[PBEsol] Hf4AlSiC2 (space group P-6m2, hexagonal): calculated E_gap = 0.00 eV